{"formula": "Sr3Mg4Au4", "sg": "Immm", "xc": "DFT (r2SCAN)", "Mg–Au nearest-neighbor distance [Å]": 2.79, "Sr–Au nearest-neighbor distance [Å]": 3.25}
{"formula": "Ba4Sb3", "sg": "I-43d, No. 220", "xc": "r²SCAN+rVV10", "Ba–Sb nearest-neighbor distance [Å]": 3.51}
{"formula": "K2CaTiO4", "sg": "Pmn21, No. 31", "xc": "DFT (r2SCAN)", "Ti–O nearest-neighbor distance [Å]": 1.80, "Ca–O nearest-neighbor distance [Å]": 2.19, "K–O nearest-neighbor distance [Å]": 2.55}
{"formula": "Y4RuPd", "sg": "C2/c, No. 15", "xc": "DFT (r2SCAN)", "Y–Ru nearest-neighbor distance [Å]": 2.73, "Y–Pd nearest-neighbor distance [Å]": 2.91}
{"formula": "SrAuSbTe3", "sg": "P21/m, No. 11", "xc": "r²SCAN+rVV10", "nearest-neighbour spacing d(Au–Au) [Å]": 2.85, "Au–Te nearest-neighbor distance [Å]": 2.87, "Sb–Te nearest-neighbor distance [Å]": 2.99, "Sr–Te nearest-neighbor distance [Å]": 3.36}
{"formula": "Sr2Cu3Ge", "sg": "Fmmm", "xc": "DFT (r2SCAN)", "Cu–Ge nearest-neighbor distance [Å]": 2.42, "Sr–Cu nearest-neighbor distance [Å]": 3.24}
{"formula": "Nb4SnC2Se", "sg": "P-6m2", "xc": "DFT (r2SCAN)", "Nb–C nearest-neighbor distance [Å]": 2.21, "Nb–Se nearest-neighbor distance [Å]": 2.72, "Nb–Sn nearest-neighbor distance [Å]": 3.00}
{"formula": "δ-LaB3O6", "xc": "DFT (r2SCAN)", "B–O nearest-neighbor distance [Å]": 1.44, "La–O nearest-neighbor distance [Å]": 2.45}
{"formula": "RhPt7Cu4", "sg": "P-3m1, No. 164", "xc": "DFT (r2SCAN)", "Pt–Cu nearest-neighbor distance [Å]": 2.63, "nearest-neighbour spacing d(Rh–Rh) [Å]": 2.72}
{"formula": "KNa2PuI6", "sg": "R3, No. 146", "xc": "r²SCAN+rVV10", "Pu–I nearest-neighbor distance [Å]": 3.11, "Na–I nearest-neighbor distance [Å]": 3.14, "K–I nearest-neighbor distance [Å]": 3.39}
{"formula": "C5H8N4O3", "sg": "P21, No. 4", "xc": "r²SCAN+rVV10", "H–N nearest-neighbor distance [Å]": 1.01, "C–H nearest-neighbor distance [Å]": 1.08, "O–N nearest-neighbor distance [Å]": 1.24, "C–N nearest-neighbor distance [Å]": 1.34}
{"formula": "Sc4Ga2Al5", "sg": "P2/m, No. 10", "xc": "DFT (r2SCAN)", "nearest-neighbour spacing d(Ga–Ga) [Å]": 2.56, "Ga–Al nearest-neighbor distance [Å]": 2.68, "nearest-neighbour spacing d(Al–Al) [Å]": 2.73, "Sc–Ga nearest-neighbor distance [Å]": 2.84}
{"formula": "MgFeGe4", "sg": "I4/mcm, No. 140", "xc": "DFT (r2SCAN)", "Fe–Ge nearest-neighbor distance [Å]": 2.54, "Mg–Fe nearest-neighbor distance [Å]": 2.69}
{"formula": "CuPdZr2F11", "sg": "C2/m, No. 12", "xc": "DFT (r2SCAN)", "Cu–F nearest-neighbor distance [Å]": 1.96, "Zr–F nearest-neighbor distance [Å]": 1.97, "Pd–F nearest-neighbor distance [Å]": 2.18}
{"formula": "ThZn3Ga", "sg": "I4mm, No. 107", "xc": "DFT (r2SCAN)", "Zn–Ga nearest-neighbor distance [Å]": 2.45, "nearest-neighbour spacing d(Zn–Zn) [Å]": 2.50, "Th–Ga nearest-neighbor distance [Å]": 3.21}
{"formula": "Hf2TiN2", "sg": "C2/m, No. 12", "xc": "DFT (r2SCAN)", "Ti–N nearest-neighbor distance [Å]": 2.04, "Hf–N nearest-neighbor distance [Å]": 2.19}
{"formula": "LaGeBi", "sg": "Cmcm, No. 63", "xc": "r²SCAN+rVV10", "nearest-neighbour spacing d(Ge–Ge) [Å]": 2.62, "nearest-neighbour spacing d(Bi–Bi) [Å]": 3.10, "La–Ge nearest-neighbor distance [Å]": 3.24}
{"formula": "ordered Sr0.5Ca0.5F", "sg": "R-3m, No. 166", "xc": "DFT (r2SCAN)", "Ca–F nearest-neighbor distance [Å]": 2.27, "Sr–F nearest-neighbor distance [Å]": 2.53}
{"formula": "Y4Sb2PTe", "sg": "P2/m, No. 10", "xc": "r²SCAN+rVV10", "Y–P nearest-neighbor distance [Å]": 2.90, "Y–Sb nearest-neighbor distance [Å]": 2.99, "Y–Te nearest-neighbor distance [Å]": 3.06}
{"formula": "Cu2Cr3TiSe8", "sg": "R-3m", "xc": "DFT (r2SCAN)", "Cu–Se nearest-neighbor distance [Å]": 2.36, "Cr–Se nearest-neighbor distance [Å]": 2.53, "Ti–Se nearest-neighbor distance [Å]": 2.56}
{"formula": "Pt3Ge2", "sg": "Pnma, No. 62", "xc": "DFT (r2SCAN)", "Pt–Ge nearest-neighbor distance [Å]": 2.55}
{"formula": "Sc5NiIn2", "sg": "Pbam", "xc": "DFT (r2SCAN)", "Sc–Ni nearest-neighbor distance [Å]": 2.59, "Sc–In nearest-neighbor distance [Å]": 2.95}
{"formula": "PaAgSbN", "sg": "P4/nmm, No. 129", "xc": "DFT (r2SCAN)", "Pa–N nearest-neighbor distance [Å]": 2.31, "nearest-neighbour spacing d(Ag–Ag) [Å]": 2.84, "Ag–Sb nearest-neighbor distance [Å]": 2.87}
{"formula": "K3Cr(OH)6", "sg": "R-3c, No. 167", "xc": "r²SCAN+U", "O–H nearest-neighbor distance [Å]": 0.96, "Cr–O nearest-neighbor distance [Å]": 2.02, "K–O nearest-neighbor distance [Å]": 2.71}